crystal  space group  functional  result
rhombohedral Pb4LuSb3O13  R3m, rhombohedral  r²SCAN shifted to the HSE06 gap  refractive index in the long-wavelength limit 2.18; optical permittivity ε_opt 4.77; optical constant n at 589 nm 2.27; birefringence in the long-wavelength limit 0.012; birefringence (λ = 589 nm) 0.016; energy at which direct absorption first reaches 1 per micrometre 3.06 eV
rhombohedral Hg2GeS  R3m, rhombohedral  r²SCAN+rVV10 shifted to the HSE06 gap  refractive index in the long-wavelength limit 3.87; optical permittivity ε_opt 15.0; optical constant n at 589 nm 4.57; birefringence in the long-wavelength limit 0.293; birefringence (λ = 589 nm) 0.249; energy at which direct absorption first reaches 1 per micrometre 1.13 eV
monoclinic BaS4O13  C2/c, monoclinic  r²SCAN shifted to the HSE06 gap  refractive index in the long-wavelength limit 1.60; optical permittivity ε_opt 2.56; optical constant n at 589 nm 1.61; birefringence in the long-wavelength limit 0.015; birefringence (λ = 589 nm) 0.016; Abbe number 70
monoclinic Cs3InO3  C2/m, monoclinic  r²SCAN+rVV10 shifted to the HSE06 gap  refractive index in the long-wavelength limit 1.84; optical permittivity ε_opt 3.37; optical constant n at 589 nm 1.88; birefringence in the long-wavelength limit 0.050; birefringence (λ = 589 nm) 0.057; Abbe number 25